crystal; space group; case; functional; remark; result
SrZrF6; Cmme, no. 67; v_F, 16o position, fractional coordinates 0.19, 0.13, 0.74; r2SCAN with HSE06 band edges; -; "ZPL (h⁺ capture at q = 0) 6.30 eV; reorganization energy for hole capture by the q = 0 defect 1.60 eV; average vibrational quantum for hole capture by a center of charge 0 55 meV; lower bound on the Huang–Rhys factor S for hole capture in charge state 0 29.1; classical barrier ΔEb for non-radiative hole capture in the 0 charge state 3.46 eV; luminescence peak if a centre of charge 0 captures a hole radiatively 4.70 eV"
defect chalcopyrite ZnGa2S4; I-4, no. 82; S_Zn; r2SCAN with HSE06 band edges; further charges may be stable; "ZPL (h⁺ capture at q = -1) 2.14 eV; reorganization energy for hole capture by the q = -1 defect 1.02 eV; average vibrational quantum for hole capture by a center of charge -1 20 meV; lower bound on the Huang–Rhys factor S for hole capture in charge state -1 50.9; classical barrier ΔEb for non-radiative hole capture in the -1 charge state 0.31 eV; luminescence peak if a centre of charge -1 captures a hole radiatively 1.13 eV"